DFT results

Task: estimate the r2SCAN+rVV10 shifted to the HSE06 gap result for Ba2MgAs2 (space group P21/c).
Answer: computed absorption edge offset above Eg 0.07 eV, optical absorption edge at 10 μm⁻¹ (direct transitions only) 2.33 eV, coefficient of direct absorption for 589 nm light 1.5 per μm and η_max of an ideal 0.5 μm thick solar cell (direct transitions only) 20.0 %

Q: What does r2SCAN+rVV10 shifted to the HSE06 gap give for CeSrNa2Cl8 (space group #10)?
A: The computed absorption edge offset above Eg is 0.23 eV, the optical absorption edge at 10 μm⁻¹ (direct transitions only) is 3.33 eV, the coefficient of direct absorption for 589 nm light is 0.026 per μm and the η_max of an ideal 0.5 μm thick solar cell (direct transitions only) is 13.5 %.